Formula & Space group & Method & Result \\
\hline
Ni4YbSi & Cmmm, No. 65 & DFT-PBE & unit cell volume 163.3 Å³; number of atoms in the cell 12 \\
TiSi3C4 & R3m, No. 160 & mBEEF & cell volume V (hexagonal axes, 24 atoms) 261.9 Å³ \\